Computed values

* alpha-germanium(II) selenide (space group #62), gallium-for-germanium substitution: r2SCAN+rVV10 with HSE06 band edges ZPL (e⁻ capture at q = 0) 0.94 eV, relaxation energy E_rel (electron capture, initial charge 0) 0.32 eV, average phonon energy for electron capture in charge state 0 21 meV, lower bound on the electron–phonon coupling strength (Huang–Rhys S) for electron capture at defect charge 0 15.3, classical electron capture barrier for charge state 0 0.29 eV, PL peak position for radiative electron capture by the 0 charge state 0.61 eV
* diamond (carbon), hydrogen in an interstitial position: DFT-HSE06 ZPL (e⁻ capture at q = +1) 3.66 eV, relaxation energy E_rel (electron capture, initial charge +1) 2.09 eV, average phonon energy for electron capture in charge state +1 103 meV, lower bound on the electron–phonon coupling strength (Huang–Rhys S) for electron capture at defect charge +1 20.2, classical electron capture barrier for charge state +1 0.29 eV, PL peak position for radiative electron capture by the +1 charge state 1.57 eV
* Sr3Sn2O7 (space group Cmcm), O vacancy, site 4c at 0 0.68 0.25: r2SCAN with HSE06 band edges (remark: further charges may be stable; The perfect crystal gains by a distortion that a defect or a carrier set off in another calculation, so it is probably unstable at 0 K, and these numbers are for the undistorted form) zero-phonon line for hole capture in charge state 0 2.83 eV, Franck–Condon shift for hole capture at charge 0 1.21 eV, average phonon energy for hole capture in charge state 0 46 meV, lower bound on the Huang–Rhys factor S for hole capture in charge state 0 26.5, classical hole capture barrier (q = 0) 0.54 eV, vertical emission energy for radiative hole capture by the 0 state 1.62 eV
* UO2Cl2 (space group Pnma), Cl vacancy: r2SCAN with HSE06 band edges (remark: further charges may be stable) zero-phonon line for hole capture in charge state 0 2.46 eV, Franck–Condon shift for hole capture at charge 0 0.62 eV, average phonon energy for hole capture in charge state 0 67 meV, classical hole capture barrier (q = 0) 1.36 eV, vertical emission energy for radiative hole capture by the 0 state 1.84 eV, emission FWHM at room temperature for hole capture in charge state 0 0.52 eV